Calculated properties

formula; space group; case; theory; refractive index at 193 nm; extinction coefficient at 193 nm
Ta5AgIn4; P4/mmm; at 8 GPa; PBEsol; 1.913; 2.518